compound  symmetry  method  energy difference ΔE with respect to the C2 arrangement having 40% dissimilar-atom pairs [meV/atom]
YScAlIn3Te6  No. 1  DFT-PBEsol  18.99